First-principles data

* WTaCSi in P3m1: PET-MAD-S 1.6 (machine-learned potential) cell volume V (4 atoms) 52.28 Å³
* ZnBe2PbSe4 in Pm, #6: PBEsol cell volume V (8 atoms) 174.6 Å³
* Li3Nb7O19 in P63: HSE06 cell volume V 670.5 Å³, number of formula units Z 2
* InPdMg in Pnma, #62: r2SCAN cell volume V (12 atoms) 223.2 Å³
* ordered In0.25Ga0.25Al0.5 in Pm, #6: PET-OMat-S (machine-learned potential) cell volume V (8 atoms) 161.6 Å³
* LiTlBa2Mg4W2O24P4 in C2, #5: r2SCAN+rVV10 cell volume V (Z = 2) 934.0 Å³
* EuPtSi in P213: PBE cell volume V 266.9 Å³, number of atoms in the cell 12, volume per atom 22.24 Å³
* CoMn5 in Pmmm, #47: r2SCAN cell volume V (Z = 1) 62.36 Å³